Simulation summary

the barium cadmium sulfide Ba2CdS3 in Pnma, No. 62 was studied in r2SCAN+rVV10, where its cell volume V (Z = 4) equals 669.1 Å³ and its volume per atom equals 27.88 Å³.
Within DFT (PBE), the hafnium titanium tungsten nitride HfTiWN3 in P3m1, No. 156 is found to have a cell volume V of 63.13 Å³ and a number of formula units Z of 1.
Within DFT (PBEsol), sudburyite (PdSb) in P63/mmc is found to have a cell volume V of 80.63 Å³ and a number of formula units Z of 2.
Within HSE03, ordered Sr0.5Ca1.5RuGa in Cm, No. 8 is found to have a cell volume V of 956.9 Å³, a number of atoms in the cell of 32 and a volume per atom of 29.90 Å³.
the tantalum lead sulfide TaPbS2 in P6_3/mmc, No. 194 was studied in PET-OMAD-S (machine-learned potential), where its cell volume V (8 atoms) equals 170.1 Å³ and its volume per atom equals 21.26 Å³.
half-Heusler BiNiZr was studied in r2SCAN meta-GGA, where its cell volume V (12 atoms) equals 243.0 Å³ and its volume per atom equals 20.25 Å³.
Within DFT (PBE), cubic SnSrO3 is found to have a cell volume V of 68.98 Å³ and a number of atoms in the cell of 5.
AlOCl in Pmmn, No. 59 was studied in LAK, where its cell volume V equals 89.76 Å³, its number of formula units Z equals 2 and its volume per atom equals 14.96 Å³.
Within DFT (PBE), the silver gold chloride AgAuCl2 in R-3m, No. 166 is found to have a cell volume V (hexagonal axes) of 263.8 Å³ and a number of atoms in the cell of 12.
ThFeI4Cl2 in C2/m, No. 12 was studied in r2SCAN+U, where its cell volume V (Z = 4) equals 1383 Å³ and its volume per atom equals 43.21 Å³.
ordered In0.5Ga0.5S0.25Se0.75 in R3m, No. 160 was studied in PBE+D3(BJ), where its cell volume V (hexagonal axes, 24 atoms) equals 622.8 Å³ and its volume per atom equals 25.95 Å³.
Within MACE-MPA-0+D3(BJ) (machine-learned potential), Ag2TlAlS4 in I-4 is found to have a cell volume V of 366.8 Å³ and a number of atoms in the cell of 16.
ordered Mg0.25Zn0.75O in P3m1, No. 156 was studied in DFT (PBE), where its cell volume V equals 98.62 Å³ and its number of atoms in the cell equals 8.
the Ta-Mn-Ir-Tl compound TaMnIrTl in F-43m, No. 216 was studied in HSE06 hybrid DFT, where its cell volume V (Z = 4) equals 252.9 Å³.
Within DFT (PBE), bcc Ta is found to have a cell volume V of 36.38 Å³ and a number of atoms in the cell of 2.
Within SevenNet-l3i5 (machine-learned potential), the strontium copper antimonide SrCuSb in P4/nmm, No. 129 is found to have a cell volume V of 157.8 Å³ and a number of atoms in the cell of 6.
Within r2SCAN meta-GGA, Fe2Mn2GeP in P-6, No. 174 is found to have a cell volume V of 218.2 Å³, a number of formula units Z of 3 and a volume per atom of 12.12 Å³.
Within SevenNet-l3i5 (machine-learned potential), the hafnium vanadium nitride Hf3VN4 in Pm-3m, No. 221 (remark: not the ground state) is found to have a cell volume V (8 atoms) of 90.09 Å³.
Within r2SCAN meta-GGA, the cerium nickel aluminum silicide CeNiAl3Si in Cm, No. 8 is found to have a cell volume V of 406.7 Å³ and a number of atoms in the cell of 24.
Within r2SCAN meta-GGA, the lithium indium tungsten oxide LiInW2O8 in C2/c, No. 15 is found to have a cell volume V of 553.4 Å³ and a number of formula units Z of 4.
Within r2SCAN0, the Ho-Pt compound HoPt2 in Fd-3m, No. 227 is found to have a cell volume V of 434.2 Å³ and a number of atoms in the cell of 24.
the Np-Ga compound NpGa2 in P6/mmm, No. 191 was studied in r2SCAN meta-GGA, where its cell volume V equals 65.22 Å³ and its number of formula units Z equals 1.
Within DFT (PBE), the chromium nitride CrN in R-3m, No. 166 is found to have a cell volume V (hexagonal axes) of 145.4 Å³ and a number of atoms in the cell of 18.
PdLi2F3Cl in Amm2, No. 38 was studied in HSE06 hybrid DFT, where its cell volume V (14 atoms) equals 200.6 Å³ and its volume per atom equals 14.33 Å³.
Within PBE+U, the rubidium iron fluoride Rb3FeF6 in Fm-3m, No. 225 is found to have a cell volume V of 789.6 Å³ and a number of formula units Z of 4.
PbFrCO3F in P-6m2, No. 187 was studied in r2SCAN meta-GGA, where its cell volume V (7 atoms) equals 129.8 Å³ and its volume per atom equals 18.55 Å³.
B1 SrSe was studied in MS2, where its cell volume V (8 atoms) equals 244.9 Å³.
HfZrGe in P4/nmm was studied in r2SCAN+D3(BJ)-ATM, where its cell volume V (Z = 2) equals 117.1 Å³ and its volume per atom equals 19.51 Å³.
the scandium vanadium nitride Sc3VN4 in Cmmm, No. 65 was studied in MACE-MPA-0 (machine-learned potential), where its cell volume V equals 169.8 Å³, its number of atoms in the cell equals 16 and its volume per atom equals 10.62 Å³.
Within PET-MAD-S 1.6 (machine-learned potential), InBr in Pm-3m is found to have a cell volume V (2 atoms) of 62.93 Å³.
Within r2SCAN+rVV10, CsNO2 in Cmcm, No. 63 is found to have a cell volume V (Z = 4) of 319.4 Å³ and a volume per atom of 19.96 Å³.
Within r2SCAN meta-GGA, RbVCl3 in P63/mmc is found to have a cell volume V (Z = 2) of 264.0 Å³.